Calculated properties

At the r2SCAN+U level, BaLa4Cr4TiO15 (#65) shows a volume of 11.9 Å³/atom.
According to DFT (r2SCAN), BaHgSn (P-6m2) has a lowest optical phonon at the zone centre (negative if imaginary) of 20.55 cm⁻¹.
At the r2SCAN+rVV10 level, RbMnSb (P4/nmm) shows a distance to the next valence band of its spin of 0.00 eV.
At the r2SCAN with HSE06 band edges level, the point defect B_Si in C40 chromium disilicide (under the most favorable growth conditions for the defect) (remark: further charges may be stable) shows a formation energy with Fermi level in mid gap of 0.95 eV.
At the r2SCAN with HSE06 band edges level, the point defect Cl_O in Tm4O4(BO3)Cl (#14) (site multiplicity 4, Wyckoff letter e, coordinates 0.18 0.12 0.28) shows a zero phonon line (hole capture at charge 0) of 5.58 eV, a relaxation energy (hole capture at charge 0) of 1.26 eV, a mean phonon energy (hole capture at charge 0) of 54 meV, a lower bound on the Huang Rhys factor (hole capture at charge 0) of 23.6, a classical barrier to nonradiative capture (hole capture at charge 0) of 3.70 eV and an emission peak if radiative (hole capture at charge 0) of 4.32 eV.
At the r2SCAN+rVV10 level, RbMgAuS2 (#67) shows an energy above hull of 15 meV/atom, a cohesive energy of 3.70 eV/atom, a density of 4.92 g/cm³ and a formation energy with spin-orbit coupling of -1.169 eV/atom.
At the DFT (r2SCAN) level, BaSrF4 (I41/amd) (at 300 K) shows a cubic forces at classical thermal displacements percent of harmonic of 22, a four phonon percent of heat carrying phonons scattering of 8 and a tunnelling percent of conductivity of 8.
According to hybrid DFT (HSE06), BiMg2VO6 (#62) has a lattice constant a of 12.333 Å, a lattice constant b of 5.441 Å and a lattice constant c of 7.909 Å.
At the DFT (r2SCAN) level, Yb2In3Ga (#156) shows a calculated band gap with spin-orbit coupling of 0.00 eV.
At the DFT (PBEsol) level, the point defect Ni_Cr (site 1 of 2) in MoCrC2 (#164) (substitution level 1/8) shows a density of states within about 0.4 eV of the Fermi level of 0.510 states/eV per atom.
At the DFT (r2SCAN) level, Na2In2SiS6 (#9) (remark: signs depend on the cell's orientation) shows a piezoelectric stress coefficient (e11) of 0.25 C/m², a piezoelectric stress coefficient (e12) of -0.04 C/m², a piezoelectric stress coefficient (e13) of -0.17 C/m², a piezoelectric stress coefficient (e15) of 0.00 C/m², a piezoelectric stress coefficient (e24) of 0.12 C/m² and a piezoelectric stress coefficient (e26) of -0.08 C/m².
According to DFT (r2SCAN), LaNiAs (#109) has a colour CIELAB (L*) of 72, a colour CIELAB (a*) of 0.00, a colour CIELAB (b*) of 8 and a colour CIELAB (C*) of 8.
At the DFT (r2SCAN) level, La3Y2Ga3O12 (#230) (600 K) shows a frequency below which heat is carried (50%) of 43 cm-1 and a frequency below which heat is carried (90%) of 131 cm-1.
At the DFT (r2SCAN) level, CsAgP2O6 (#14) shows a bulk modulus of 36 GPa.
According to hybrid DFT (HSE06), the Mg_In-Se_P associate in indium monophosphide (InP) (remark: shallow levels aren't counted) has an only stable charge of 0 e.
At the DFT (r2SCAN) level, BaMgIn (#12) shows a width of hyperbolic range of 0.00 eV and a mean interband ε2 from 800 to 2500 nm of 24.
According to DFT (r2SCAN), V3Pd5 (Cmmm) has an electrons per atom (filled shells, V 3d) of 3.7, a band centre from the Fermi level (filled shells, V 3d) of -1.76 eV, an electrons per atom (filled shells, Pd 4d) of 9.3 and a band centre from the Fermi level (filled shells, Pd 4d) of -3.47 eV.
According to DFT (r2SCAN), TiIrPtAl (#119) has an interband ε2 (0.5 eV) of 34, an interband ε2 (0.75 eV) of 31, an interband ε2 (1 eV) of 34, an interband ε2 (1.25 eV) of 30, an interband ε2 (1.5 eV) of 22 and an interband ε2 (2 eV) of 22.
According to r2SCAN+SOC, CrNi9Si2 (P4/mmm) has a spin magnetisation of 0.17 T.
According to HSEsol, the (110) surface of MgZrPd2 (#123) (film 4.5 angstroms in thickness) has a density of states within about 0.2 eV of the Fermi level of 0.422 states/eV per atom.
At the r2SCAN+rVV10 level, Mg8Ni7ZnBi8 (F-43m) shows a density of 8.08 g/cm³, an energy above competing phases of 20 meV/atom, a cohesive energy of 3.16 eV/atom and a states at Fermi level of 0.39 per eV per atom.
According to DFT (r2SCAN), NbReTe (#216) has a density of 11.14 g/cm³, an energy above competing phases of 413 meV/atom and a cohesive energy of 5.41 eV/atom.
At the DFT (r2SCAN) level, Li2ZnN2H2 (#60) shows a formation energy of -0.50 eV/atom.
At the DFT (r2SCAN) level, Sr2BiPtO6 (C2/m) shows a distance to the next valence band of its spin of 0.00 eV.